formula; symmetry; theory; result
Mg6ZnCrO8; #123; r2SCAN+U; "avg. Bader vol. (Mg) 4.5 Å³; avg. Bader vol. (Zn) 8.5 Å³; avg. Bader vol. (Cr) 9.0 Å³; avg. Bader vol. (O) 13.5 Å³"
YScMgZn; #99; DFT-r2SCAN; "avg. Bader vol. (Y) 20.4 Å³; avg. Bader vol. (Sc) 15.2 Å³; avg. Bader vol. (Mg) 25.5 Å³; avg. Bader vol. (Zn) 30.8 Å³"
CaPd2Al2; #139; DFT-r2SCAN; "avg. Bader vol. (Ca) 14.0 Å³; avg. Bader vol. (Pd) 31.4 Å³; avg. Bader vol. (Al) 8.9 Å³"
Ag9Ge2O8(NO3); P1; DFT-r2SCAN; "avg. Bader vol. (Ag) 18.8 Å³; avg. Bader vol. (Ge) 7.7 Å³; avg. Bader vol. (N) 5.7 Å³; avg. Bader vol. (O) 12.8 Å³"
ScMn6Sn2Ge4; #191; DFT-r2SCAN; "avg. Bader vol. (Sc) 11.2 Å³; avg. Bader vol. (Mn) 12.2 Å³; avg. Bader vol. (Sn) 20.5 Å³; avg. Bader vol. (Ge) 18.1 Å³"
Tl6IBr3F2; #12; r2SCAN+rVV10; "avg. Bader vol. (Tl) 29.4 Å³; avg. Bader vol. (I) 42.1 Å³; avg. Bader vol. (Br) 33.6 Å³; avg. Bader vol. (F) 15.3 Å³"
Y2ScRu; #44; DFT-r2SCAN; "avg. Bader vol. (Y) 21.4 Å³; avg. Bader vol. (Sc) 17.0 Å³; avg. Bader vol. (Ru) 36.7 Å³"
Ba3GaGe3; #44; DFT-r2SCAN; "avg. Bader vol. (Ba) 30.7 Å³; avg. Bader vol. (Ga) 24.5 Å³; avg. Bader vol. (Ge) 32.9 Å³"
CaSbAs; Cmcm; r2SCAN+rVV10; "avg. Bader vol. (Ca) 14.3 Å³; avg. Bader vol. (Sb) 32.6 Å³; avg. Bader vol. (As) 29.6 Å³"
Rb3YAs2S8; #4; r2SCAN+rVV10; "avg. Bader vol. (Rb) 28.0 Å³; avg. Bader vol. (Y) 14.8 Å³; avg. Bader vol. (As) 13.8 Å³; avg. Bader vol. (S) 32.1 Å³"
Ba11P10; #139; r2SCAN+rVV10; "avg. Bader vol. (Ba) 28.1 Å³; avg. Bader vol. (P) 33.8 Å³"
Ce2UN4; #55; DFT-r2SCAN; "avg. Bader vol. (Ce) 17.9 Å³; avg. Bader vol. (U) 15.6 Å³; avg. Bader vol. (N) 14.1 Å³"
Ni5Cu2Zn5; #12; DFT-r2SCAN; "avg. Bader vol. (Ni) 12.0 Å³; avg. Bader vol. (Cu) 11.6 Å³; avg. Bader vol. (Zn) 11.3 Å³"
Cs5PaSe5; C2; r2SCAN+rVV10; "avg. Bader vol. (Cs) 40.2 Å³; avg. Bader vol. (Pa) 22.4 Å³; avg. Bader vol. (Se) 43.5 Å³"
C10H20Cl2N2O2Si2; #14; r2SCAN+rVV10; "avg. Bader vol. (N) 10.7 Å³; avg. Bader vol. (H) 6.6 Å³; avg. Bader vol. (Si) 4.4 Å³; avg. Bader vol. (C) 10.3 Å³; avg. Bader vol. (O) 15.6 Å³; avg. Bader vol. (Cl) 33.3 Å³"
KLi3Ca4Cl12; #204; r2SCAN+rVV10; "avg. Bader vol. (K) 23.0 Å³; avg. Bader vol. (Li) 4.4 Å³; avg. Bader vol. (Ca) 12.8 Å³; avg. Bader vol. (Cl) 34.2 Å³"